At the PBEsol+DMFT level, Hf₂TiB₆ [P6/mmm, hexagonal] shows a Sommerfeld coefficient γ of 2.268 mJ/(mol K²).
According to PBEsol+DMFT, Al₈Nb [I4/mmm, tetragonal] has a Sommerfeld coefficient γ of 14.535 mJ/(mol K²).
According to PBEsol+DMFT, AlCoFe₂Sc₂ [C2/m, monoclinic] has a Sommerfeld coefficient γ of 74.64 mJ/(mol K²).
At the PBEsol+DMFT level, CuCo₅Ti₆ [Immm, orthorhombic] shows a Sommerfeld coefficient γ of 59.76 mJ/(mol K²).
At the PBEsol+DMFT level, Sn₄Fe [I4/mmm, tetragonal] shows a Sommerfeld coefficient γ of 13.470 mJ/(mol K²).
At the PBEsol+DMFT level, Ga₂PtRu [P4/mmm, tetragonal] shows a Sommerfeld coefficient γ of 2.956 mJ/(mol K²).
According to PBEsol+DMFT, the Ni₃Rh₂ (10-11) surface [R-3m, rhombohedral] (4.5-Å-thick slab) has a Sommerfeld coefficient γ of 61.70 mJ/(mol K²).
At the PBEsol+DMFT level, ZnCoZrSc [P4mm, tetragonal] shows a Sommerfeld coefficient γ of 14.580 mJ/(mol K²).
At the PBEsol+DMFT level, CsCl-type AlRu shows a Sommerfeld coefficient γ of 4.536 mJ/(mol K²).
At the PBEsol+DMFT level, Co₅As [Cmmm, orthorhombic] shows a Sommerfeld coefficient γ of 61.86 mJ/(mol K²).
According to PBEsol+DMFT, TiNb2Mn3 [P4/mmm] has a Sommerfeld coefficient γ of 20.346 mJ/(mol K²).
At the PBEsol+DMFT level, 2H-NbSe₂ (remark: doubtful: a label or description may not fit the structure that was computed) shows a Sommerfeld coefficient γ of 8.397 mJ/(mol K²). Experiment gives it a Sommerfeld coefficient of 20.49 mJ/(mol K²).
According to PBEsol+DMFT, Li₂PdY₃ [P4/mmm, tetragonal] has a Sommerfeld coefficient γ of 13.380 mJ/(mol K²).
At the PBEsol+DMFT level, V₃HfP₂ [I4mm, tetragonal] ((110) biaxial strain, ε = -1.5%) shows a Sommerfeld coefficient γ of 15.090 mJ/(mol K²).
According to PBEsol+DMFT, Nb₃Si₂ [P4/mbm, tetragonal] has a Sommerfeld coefficient γ of 9.865 mJ/(mol K²).
At the PBEsol+DMFT level, CrB₄ [Immm, orthorhombic] (-1.6% [100] uniaxial strain) shows a Sommerfeld coefficient γ of 1.020 mJ/(mol K²).